formula	symmetry	functional	unit-cell volume [Å³]	number of atoms in the cell
C10H8Br2Cl2P2Pt	P-1	rVV10	344.1	25